First-principles data

DFT (r2SCAN) gives GaFe3As (#187) an occupation n_3d per Fe atom of 6.8, a DOS-weighted average of E − E_F over occupied Fe 3d states of -2.74 eV, an occupation n_4s per Ga atom of 1.3, a DOS-weighted average of E − E_F over occupied Ga 4s states of -7.44 eV, an occupation n_4p per Ga atom of 2.5 and a DOS-weighted average of E − E_F over occupied Ga 4p states of -3.90 eV. DFT (r2SCAN) gives AcCN2Cl (#11) an occupation n_2p per N atom of 3.8, a barycentre of the filled part of the N 2p band referenced to the valence band edge E_v of -2.75 eV, an occupation n_3p per Cl atom of 5.3 and a barycentre of the filled part of the Cl 3p band referenced to the valence band edge E_v of -2.61 eV. r2SCAN+rVV10 predicts that C28H40Cl4N2Nb (#1) has an occupation n_2p per C atom of 2.9, a barycentre of the filled part of the C 2p band referenced to the valence band edge E_v of -4.91 eV, an occupation n_3p per Cl atom of 5.4 and a barycentre of the filled part of the Cl 3p band referenced to the valence band edge E_v of -3.20 eV. DFT (r2SCAN) gives SrNb2O6 (Pbam) an occupation n_4d per Nb atom of 2.5, a barycentre of the filled part of the Nb 4d band referenced to the valence band edge E_v of -3.70 eV, an occupation n_2p per O atom of 4.9 and a barycentre of the filled part of the O 2p band referenced to the valence band edge E_v of -2.28 eV. r2SCAN+rVV10 predicts that C16H19CrS2 (#2) has an occupation n_3d per Cr atom of 4.7, a barycentre of the filled part of the Cr 3d band referenced to the valence band edge E_v of -1.74 eV, an occupation n_2p per C atom of 3.2, an occupation n_1s per H atom of 0.7, a barycentre of the filled part of the H 1s band referenced to the valence band edge E_v of -5.82 eV and an occupation n_3p per S atom of 4.4. DFT (r2SCAN) predicts that Mg3SrGeN4 (#88) has an occupation n_4s per Ge atom of 1.0, a barycentre of the filled part of the Ge 4s band referenced to the valence band edge E_v of -10.17 eV, an occupation n_4p per Ge atom of 1.2, a barycentre of the filled part of the Ge 4p band referenced to the valence band edge E_v of -3.47 eV, an occupation n_2p per N atom of 4.8 and a barycentre of the filled part of the N 2p band referenced to the valence band edge E_v of -1.73 eV. DFT (r2SCAN) predicts that NbTaLa2N5 (#36) has an occupation n_4d per Nb atom of 3.0, a DOS-weighted average of E − E_F over occupied Nb 4d states of -4.98 eV, an occupation n_2p per N atom of 4.0 and a DOS-weighted average of E − E_F over occupied N 2p states of -4.14 eV. r2SCAN+rVV10 predicts that SnAg2BaAs (#107) has an occupation n_5p per Sn atom of 3.3, a DOS-weighted average of E − E_F over occupied Sn 5p states of -2.62 eV, an occupation n_4s per As atom of 1.8, a DOS-weighted average of E − E_F over occupied As 4s states of -11.00 eV, an occupation n_4p per As atom of 4.2 and a DOS-weighted average of E − E_F over occupied As 4p states of -3.00 eV.